First-principles data

1. Nb6IrAl (Pm-3): r2SCAN λep 0.645, mean free path of electrons at 300 K 2.564 nm